compound	symmetry	method	electric field gradient V_zz at O [×10²¹ V/m²]	EFG asymmetry (O)	magnitude of e²qQ/h at the O site [MHz]	highest NQR transition frequency for O [MHz]
FeCrO₃	R-3, #148	r2SCAN+U	-3.71	0.41	2.30	0.668